- YIrZn (Cmcm): PET-OMAD-S (machine-learned potential) unit-cell volume (Z = 4) 220.7 Å³
- Ca4SnN4 (P-1): PET-OMat-S (machine-learned potential) volume of the conventional unit cell (Z = 2) 306.0 Å³
- Ta5MoN6 (P-62m): BEEF-vdW unit cell volume 130.3 Å³, number of atoms in the cell 12
- Y5SbS5 (C2/m): r2SCAN+rVV10 cell volume V 540.1 Å³, number of formula units Z 2, volume per atom 24.55 Å³
- Sc4Pt2Al (R-3m): DFT-r2SCAN volume of the conventional unit cell (hexagonal axes) 416.9 Å³, number of atoms in the cell 21, volume per atom 19.85 Å³
- WCl3 (C2/m): r2SCAN+U+rVV10 cell volume V (16 atoms) 385.1 Å³
- NbNiAl2 (I-4m2): PET-OMat-S (machine-learned potential) conventional cell volume (Z = 2) 118.6 Å³
- LiTiPdIn (F-43m): AM05 unit cell volume 249.0 Å³, number of formula units Z 4, volume per atom 15.56 Å³